When F_{i} in tin(II) monofluorophosphate (SnPO3F) (space group P21/c) (under the most favorable growth conditions for the defect) is calculated with r²SCAN+rVV10 with HSE06 band edges, the defect formation energy at the valence band maximum (q = +1) is -0.19 eV, the defect formation energy at the valence band maximum (q = 0) is 1.89 eV and the defect formation energy at the valence band maximum (q = -1) is 3.04 eV.
When In2N4ScY (space group I4/mmm) (external pressure of 8 GPa) is calculated with DFT-r2SCAN (remark: without LO-TO splitting), the highest Γ-point phonon frequency is 529 cm-1.
When the (101) surface of Au2Zr (space group I4/mmm) (Au-terminated, with Au beneath) is calculated with DFT-r2SCAN, the E_vac − E_F is 4.55 eV.
We ran DFT-r2SCAN on the (Li_{i} + B_{Si}) complex in α-quartz silica (space group P3221) and found that its charge-state transition level (1+/0) referenced to the VBM is 0.14 eV.
We ran DFT-r2SCAN on Si_{C} in CHf2N (space group R3m) (substituted fraction x = 1/7) and found that its substitution energy is 2.27 eV.
When LaMgPd2 (space group Pmmn) is calculated with DFT-r2SCAN, the intraband plasma frequency is 4.05 eV, the root mean square (RMS) electron velocity on the Fermi surface is 5.72 ×10⁵ m/s, the λ × ρ_0 is 18.1 ×10⁻¹⁶ Ω m², the smallest principal plasma frequency is 1.98 eV, the plasma frequency along the direction where it is highest is 4.97 eV and the ρλ along the most favorable axis is 12.5 ×10⁻¹⁶ Ω m².
We ran DFT-r2SCAN on the 155Gd Mössbauer spectrum of GdMnSi (space group P4/nmm) and found that its gadolinium isomer shift δ_IS (rel. to source in SmPd3 matrix) is 0.43 mm/s, its Gd Mössbauer quadrupole coupling constant e²qQ is -1.27 mm/s, its electric field gradient V_zz at Gd is -2.88 ×10²¹ V/m² and its asymmetry parameter η of the Gd EFG tensor is 0.41.
When plutonium trifluoride (PuF3) (space group P63/mmc) is calculated with r²SCAN+U, the formation energy relative to the convex hull is 15 meV per atom and the density is 9.53 g/cm^3. In experiments on it, the density is 9.488 g/cm³.
When BaBe2Cl6 (space group C2/c) is calculated with r²SCAN+rVV10, the formation energy relative to the convex hull is 68 meV per atom, the cohesive energy is 4.07 eV atom⁻¹ and the density is 2.69 g/cm^3.
When CaN4TcZn2 (space group Pmn21) is calculated with DFT-HSE06, the size of the largest magnetic moment inside any technetium atomic sphere is 0.45 μ_B.
We ran DFT-r2SCAN on Mg3Rh2Cu (space group P4/mmm) and found that its ⟨V_Bader⟩(Mg) is 5.3 Å3, its ⟨V_Bader⟩(Rh) is 25.5 Å3 and its ⟨V_Bader⟩(Cu) is 22.1 Å3.
When Mg4SSe3 (space group Pm-3m) is calculated with DD-r²SCANH, the calculated minimum direct band gap is 3.414 eV.
We ran DFT-r2SCAN on AlFO4Sr3 (space group I4/mcm) and found that its atomic volume is 14.1 Å³ per atom.
We ran r²SCAN+rVV10 on C16H20CoMo6N6O22 (space group P-1) and found that its net moment μ_net of the free-standing layer is 3 μB per formula unit, its monolayer thickness t (top to bottom atomic plane) is 11.68 Å, its repeat distance per layer in the bulk is 9.41 Å and its shortest interatomic distance between layers is 1.96 Å.
We ran DFT-r2SCAN on Ti2Ir3Ga2 (space group R-3m) and found that its intraband plasma frequency is 3.57 eV, its root mean square (RMS) electron velocity on the Fermi surface is 5.46 ×10⁵ m/s, its λ × ρ_0 is 22.0 ×10⁻¹⁶ Ω m², its smallest principal plasma frequency is 3.26 eV, its plasma frequency along the direction where it is highest is 4.10 eV and its ρλ along the most favorable axis is 17.2 ×10⁻¹⁶ Ω m².
When InLi2Mg (space group Fm-3m) is calculated with DFT-r2SCAN, the unscreened Drude plasma energy is 6.72 eV, the lowest plasmon frequency is 11.19 eV, the solar absorptance at zero transmittance is 30 %, the visible transmittance T_vis at a film thickness of 10 nm is 12 % and the ⟨ε_2^inter⟩ (800–2500 nm) is 14.